Simulation summary

According to r2SCAN+rVV10, AgSO4·H2O (space group P-1, #2) has a net magnetisation of 0.00 μB per formula unit.
According to r²SCAN, Cs2InAlH6 (space group Cmcm, #63) has a net magnetisation of 0.00 μB per formula unit.
At the GGA-PBEsol level, Mg4Co (space group Ibam) (remark: doubtful) shows a net magnetisation of 0.95 μB per formula unit.
At the r2SCAN+rVV10 level, LiScAu2Sb2 (space group P-4m2) shows a net magnetisation of 0.00 μB per formula unit.
At the r2SCAN+rVV10 level, PtNi (space group R-3m, #166) shows a net magnetisation of 1.12 μB per formula unit.
According to r²SCAN, lambda-WFe2 has a net magnetisation of 4.94 μB per formula unit.